{"compound": "K4OBrI", "space_group": "I4mm", "method": "DFT (PBEsol)", "calculated minimum direct energy gap [eV]": 1.166}
{"compound": "PbAgSeF", "space_group": "P4/nmm", "method": "HSE06 hybrid DFT", "calculated minimum direct energy gap [eV]": 2.394}
{"compound": "SnAg2SrS3Se", "space_group": "P1", "system": "uniaxial strain ∥ [010]: +1.5%", "method": "optPBE-vdW", "remark": "doubtful: the gap is so narrow that the bands may be crossed or inverted", "calculated minimum direct energy gap [eV]": 0.741}
{"compound": "PtCaAs2O8", "space_group": "C2/m", "system": "biaxially strained by +2% in the (001) plane, cell otherwise fixed", "method": "HSE06 hybrid DFT", "calculated minimum direct energy gap [eV]": 3.367, "ΔE vs. the undeformed cell [meV/atom]": 6.511, "mean in-plane stress σ_∥ (positive = tensile) [GPa]": 3.867}